Crystal	Symmetry	Functional	Conventional cell volume [Å³]	Number of formula units Z
NaAlW2O8	#13	r2SCAN+U	270.0	2